crystal	symmetry	functional	magnetic moment per formula unit [μB]
Na2Zn11Mo12O48	P1, #1	r2SCAN+U	0.00